Within r2SCAN+U, Mg2FeIrO6 (space group R3) is found to have a total spin moment of 3.0 μB per formula unit.